Computed values

According to r2SCAN+rVV10, NbWS4 in Pm, no. 6 has an average voltage vs. Li down to 0.05 V of 1.48 V, a gravimetric Li capacity (0.05 V lower cut-off) of 529 mAh/g and a volume expansion on discharge to 0.05 V vs. Li metal of 92 %.